First-principles data

According to r2SCAN+rVV10, Br2InNa (Cmcm) has a unit cell volume (Z = 4) of 462.9 Å³.